Simulation summary

cubic Ba₆Si₂O₉S (Fm-3m) by DFT-r2SCAN -> density 4.80 g/cm³, energy above competing phases 119 meV/atom, cohesive energy 5.78 eV/atom